Simulation summary

1. PbSiAs₂ [I-42d, no. 122]: HSE06+D3 formation energy from the elements 0.03 eV atom⁻¹
2. ZnSrGeS₄ [I-4, no. 82]: vdW-DF-cx formation energy from the elements -1.18 eV atom⁻¹
3. Zn₄Pd₁₃Nd₆ [Im-3m, no. 229]: r2SCAN formation energy from the elements -0.83 eV atom⁻¹
4. ZrBi₂Cu₂O₄SeS [Cmcm, no. 63]: MACE-MPA-0 (machine-learned potential) formation energy from the elements -1.42 eV atom⁻¹
5. Fe₂Bi₅O₁₂ [C2/m, no. 12]: r2SCAN formation energy from the elements -1.27 eV atom⁻¹
6. GeTi₄C₄Sn [I-4, no. 82]: revTPSS (remark: doubtful: it includes the strain energy of another functional's geometry) formation energy from the elements 0.12 eV atom⁻¹
7. Nb₃Te₄Se₂ [P3m1, no. 156]: r2SCAN+rVV10 formation energy from the elements -0.67 eV atom⁻¹
8. Au₅Pd₂Mn [Pbam, no. 55]: r2SCAN formation energy from the elements -0.23 eV atom⁻¹
9. CsVOBr4 [C2]: r2SCAN+rVV10 formation energy from the elements -1.53 eV atom⁻¹
10. scandium disilicate [P2₁/c, no. 14]: MACE-MPA-0 (machine-learned potential) formation energy from the elements -3.33 eV atom⁻¹
11. Ca₄SrBa₄ [I4/mmm, no. 139]: r2SCAN formation energy from the elements 0.03 eV atom⁻¹
12. TiMn2N [I4/mmm]: r2SCAN formation energy from the elements -0.93 eV atom⁻¹
13. As₂SnTeSe₄ [P1, no. 1]: OFR2 (remark: doubtful: it includes the strain energy of another functional's geometry) formation energy from the elements -0.10 eV atom⁻¹
14. ZnPdNiIn [F-43m]: r2SCAN formation energy from the elements -0.32 eV atom⁻¹
15. TiVCN [R3m, no. 160]: r2SCAN formation energy from the elements -1.23 eV atom⁻¹
16. iron dinitride [Pnnm, no. 58]: r2SCAN formation energy from the elements 0.20 eV atom⁻¹